{"formula": "a-Ti55N19Zr14Y12", "xc": "r²SCAN", "remark": "a learned potential made the glass; some cells are partly ordered; this method failed its lab check", "combined electronic and vibrational thermal conductivity at 600 K [W/mK]": 7.02}